First-principles data

| compound | symmetry | theory | result |
|---|---|---|---|
| Hf3GeO8 | I-42m, No. 121 | r2SCAN | highest piezoelectric coupling k² for thickness-longitudinal vibration 8.9 %; largest d33 over all crystal orientations 65.0 pC/N; e33,max 2.35 C/m2; largest thin-film transverse piezoelectric coefficient e31,f 6.23 C/m2; g33,max 149.0 mV m/N; maximum energy harvesting figure of merit e31,f²/ε 105.3 GPa |
| Na2AlBS4 | C2 | r2SCAN+rVV10 | highest piezoelectric coupling k² for thickness-longitudinal vibration 7.9 %; e33,max 0.74 C/m2; largest thin-film transverse piezoelectric coefficient e31,f 2.18 C/m2; maximum energy harvesting figure of merit e31,f²/ε 41.5 GPa |
| zinc-blende LiI | F-43m | r2SCAN+rVV10 | highest piezoelectric coupling k² for thickness-longitudinal vibration 2.0 %; largest d33 over all crystal orientations 9.7 pC/N; e33,max 0.16 C/m2; g33,max 218.3 mV m/N; hydrostatic piezoelectric strain constant 0.0 pC/N; largest shear component of the piezoelectric tensor dij 16.7 pC/N |
| NaBaRhH6 | F-43m, No. 216 | r2SCAN | highest piezoelectric coupling k² for thickness-longitudinal vibration 7.1 %; largest d33 over all crystal orientations 22.9 pC/N; e33,max 0.58 C/m2; g33,max 219.0 mV m/N; hydrostatic piezoelectric strain constant 0.0 pC/N; largest shear component of the piezoelectric tensor dij 39.6 pC/N |
| CaMgN2H2 | P3m1, No. 156 | r2SCAN | highest piezoelectric coupling k² for thickness-longitudinal vibration 19.9 %; largest d33 over all crystal orientations 79.1 pC/N; e33,max 1.55 C/m2; largest thin-film transverse piezoelectric coefficient e31,f 2.88 C/m2; g33,max 292.3 mV m/N; maximum energy harvesting figure of merit e31,f²/ε 41.5 GPa |
| CsNa2PS4 | Pmn21, No. 31 | r2SCAN+rVV10 | highest piezoelectric coupling k² for thickness-longitudinal vibration 3.4 %; e33,max 0.28 C/m2; largest thin-film transverse piezoelectric coefficient e31,f 0.80 C/m2; maximum energy harvesting figure of merit e31,f²/ε 6.2 GPa; lowest eigenvalue of the piezoelectric strain tensor d_3jk (field along polar axis 3) -6.1 pC/N |
| rhombohedral potassium iodate | - | r2SCAN | highest piezoelectric coupling k² for thickness-longitudinal vibration 52.8 %; largest d33 over all crystal orientations 63.3 pC/N; e33,max 1.51 C/m2; largest thin-film transverse piezoelectric coefficient e31,f 0.40 C/m2; g33,max 418.6 mV m/N; maximum energy harvesting figure of merit e31,f²/ε 1.1 GPa |